Calculated properties

DFT-PBEsol predicts that Cs3P2Cl9 (space group P-3m1) has a cell volume of 401.9 Å³ and a number of formula units Z of 1.
r²SCAN+D3(BJ) gives C49 TiSi$_2$ a cell volume of 166.2 Å³, a number of formula units Z of 4 and a volume per atom of 13.85 Å³.
PET-OMat-S (machine-learned potential) gives Ti3Nb (space group Pmmn) a cell volume (Z = 2) of 140.3 Å³.
DFT-PBEsol gives CaPt3Si2 (space group P6/mmm) a cell volume of 100.4 Å³ and a number of atoms in the cell of 6.
r²SCAN+rVV10 predicts that AlSr$_3$As$_3$ (space group Cmce) has a cell volume (56 atoms) of 1592 Å³.
DFT-HSE06 gives Cr$_5$Ta$_3$ (space group P4/mmm) a cell volume (Z = 1) of 110.0 Å³ and a volume per atom of 13.75 Å³.
r²SCAN+rVV10 gives Al2TiO5 (space group P-1) a cell volume (Z = 2) of 148.3 Å³.
WC gives Ca$_3$SeO$_6$ (space group R$\bar{3}$) a cell volume (hexagonal axes) of 371.7 Å³ and a number of atoms in the cell of 30.
DFT-PBEsol predicts that NbLiBr$_6$ (space group R$\bar{3}$) has a cell volume (hexagonal axes, 24 atoms) of 650.0 Å³.
PBEsol+D3 gives Pb$_2$KCsO$_3$ (space group C2) a cell volume (Z = 4) of 647.6 Å³ and a volume per atom of 23.13 Å³.
DFT-PBEsol gives Ag$_2$KF$_7$ (space group C2) a cell volume of 328.8 Å³ and a number of atoms in the cell of 20.
DFT-r2SCAN gives B$_{13}$N$_{11}$ (space group C2/m) a cell volume (96 atoms) of 916.8 Å³.